PBEsol+D3(BJ) predicts that La4Ag2As4SO (space group Cm) (remark: doubtful: it includes the strain energy of another functional's geometry) has a ΔH_mix relative to La₂AgAs₂O (C2/m) and La₂AgAs₂S (C2/m) of 61.12 meV per atom.